According to r²SCAN+rVV10, F-43m BeSe(110) on F-43m TaRuSb(110) has a work of separation per unit area of 1.03 J/m², a minimum interfacial distance of 2.48 Å and an interfacial dipole shift of 0.398 eV.
At the r²SCAN+rVV10 level, Pnnm NiSb2(101) on R-3m CuInO2(01-12) (remark: this method failed a lab check: work of separation) shows a work of separation per unit area of 0.86 J/m².
According to r²SCAN+rVV10, Ta4AlC3(0001) (P6_3/mmc) deposited on Sb2Te3(0001) (R-3m) (remark: this method failed a lab check: work of separation) has a work of separation per unit area of 1.70 J/m².
At the r²SCAN+rVV10 level, Ru(10-11) (P6_3/mmc) deposited on HfSe3(001) (P2_1/m) (remark: this method failed a lab check: work of separation) shows a work of separation per unit area of 1.89 J/m².
According to r²SCAN+rVV10, Cr2AlC(0001) (P6_3/mmc) deposited on IrAs3(110) (Im-3) (remark: this method failed a lab check: work of separation) has a work of separation per unit area of 3.49 J/m².
According to r²SCAN+rVV10, Al2O3(100) (C2/m) deposited on BeTe(110) (F-43m) has a work of separation per unit area of 0.26 J/m², a minimum interfacial distance of 1.62 Å and an interfacial dipole shift of -1.23 eV.
According to r²SCAN+rVV10, Ag(100) (Fm-3m) deposited on BiOF(001) (P4/nmm) (remark: this method failed a lab check: work of separation) has a work of separation per unit area of 0.628 J/m².
According to r²SCAN+rVV10, SiO2(101) (P4_12_12) deposited on Sr3V2O8(0001) (R-3m) has a work of separation per unit area of 2.14 J/m², a minimum interfacial distance of 1.59 Å and an interfacial dipole shift of 5.39 eV.
According to r²SCAN+rVV10, PtSi(101) (Pnma) deposited on AlGaAs2(112) (P-4m2) [zincblende (110)] (remark: this method failed a lab check: work of separation) has a work of separation per unit area of 1.64 J/m².
At the r²SCAN+rVV10 level, LaB6(111) (Pm-3m) deposited on BaCO3(100) (Pnma) (remark: this method failed a lab check: work of separation) shows a work of separation per unit area of 0.58 J/m².
According to r²SCAN+rVV10, CdSnP2(110) (I-42d) deposited on KErTe2(10-11) (R-3m) has a work of separation per unit area of 0.46 J/m², a minimum interfacial distance of 2.50 Å and an interfacial dipole shift of 1.27 eV.
According to r²SCAN+rVV10, R-3m RbNdS2(10-14) on Amm2 La4O4Se3(110) has a work of separation per unit area of 0.738 J/m², a minimum interfacial distance of 2.24 Å and an interfacial dipole shift of 0.0750 eV.
According to r²SCAN+rVV10, PrOI(001) (P4/nmm) deposited on MoSe2(0001) (P6_3/mmc) has a work of separation per unit area of 0.254 J/m², a minimum interfacial distance of 3.87 Å and an interfacial dipole shift of -0.119 eV.
According to r²SCAN+rVV10, HfO2(11-1) (P2_1/c) deposited on SnO2(110) (P4_2/mnm) has a work of separation per unit area of 2.37 J/m², a minimum interfacial distance of 2.04 Å and an interfacial dipole shift of -0.729 eV.
According to r²SCAN+rVV10, MgCu2(100) (Fd-3m) deposited on Bi2Se3(0001) (R-3m), lattice match 2 (remark: this method failed a lab check: work of separation) has a work of separation per unit area of 1.54 J/m².
According to r²SCAN+rVV10, BiCuS2(001) (Pnma) deposited on MgO(100) (Fm-3m) has a work of separation per unit area of 0.344 J/m², a minimum interfacial distance of 2.78 Å and an interfacial dipole shift of 0.265 eV.
According to r²SCAN+rVV10, Sc5Si3(10-10) (P6_3/mcm) deposited on YNi2(110) (Fd-3m) has a work of separation per unit area of 3.27 J/m², a minimum interfacial distance of 2.19 Å and a contact potential difference of 0.54 eV.
At the r²SCAN+rVV10 level, Pca21 ZrO2(100) on P212121 GeF2(100) shows a work of separation per unit area of 0.879 J/m², a minimum interfacial distance of 1.88 Å and an interfacial dipole shift of -0.233 eV.
At the r²SCAN+rVV10 level, AuSn(10-10) (P6_3/mmc) deposited on SrPd5(10-10) (P6/mmm) shows a work of separation per unit area of 3.27 J/m², a minimum interfacial distance of 2.52 Å and a contact potential difference of -0.983 eV.
According to r²SCAN+rVV10, C2/m Nb2Se(100) on Cmcm ZrGe2(021) has a work of separation per unit area of 1.52 J/m², a minimum interfacial distance of 2.42 Å and a contact potential difference of -0.710 eV.
At the r²SCAN+rVV10 level, Al2O3(100) (C2/m) deposited on Ba2TiO4(010) (P2_1/c) shows a work of separation per unit area of 0.78 J/m², a minimum interfacial distance of 1.78 Å and an interfacial dipole shift of 1.16 eV.
At the r²SCAN+rVV10 level, Rb2O(110) (Fm-3m) deposited on SrTiO3(100) (Pm-3m), lattice match 3 shows a work of separation per unit area of 2.11 J/m², a minimum interfacial distance of 1.80 Å and an interfacial dipole shift of -3.48 eV.
According to r²SCAN+rVV10, Ni2Si(001) (Pnma) deposited on AuI(001) (P4_2/ncm) (remark: this method failed a lab check: work of separation) has a work of separation per unit area of 0.61 J/m².